First-principles data

| formula | symmetry | system | method | remark | result |
|---|---|---|---|---|---|
| La$_{2}$Co$_{2}$Al$_{2}$C | #12 | - | DFT-r2SCAN | metallic, and in good metals electrons carry most of the heat | K/G 1.91; v$_{l}$ 4.47 km/s; v$_{t}$ 2.48 km/s; average acoustic velocity 2.76 km/s; Debye temperature θ$_{D}$ 308 K; amorphous limit of the lattice thermal conductivity 0.74 W/(m·K) |
| Ni$_{3}$Rh$_{5}$ | #187 | double counting: fixed, bands: r2scan, kelvin: 600 | r2SCAN+DMFT at 600 K with a fixed double counting, paramagnetic | - | E$_{g}$ (DMFT, paramagnetic) 0.0 eV; largest PM-state long-lived site magnetic moment along one axis calculated with DMFT 0.27 μ_B; highest DMFT-calculated instantaneous local moment along the quantization axis 1.28 μ_B |
| Ge$_{2}$SbTe$_{4}$ | #166 | - | DFT-r2SCAN | - | root mean square Fermi velocity 5.48 10⁵ m/s; ħω_p,a 3.79 eV; intraband plasma frequency for b-axis polarisation 3.79 eV; Drude plasma frequency for E ∥ c 3.08 eV |
| melt-quenched amorphous ZnSnO$_{3}$ | - | holes trapped by the film itself | DFT-HSE06 | this method missed its lab check; a learned potential made the glass | site-to-site standard deviation of the vertical transition level (+1 → 0) relative to the valence band maximum 0.14 eV |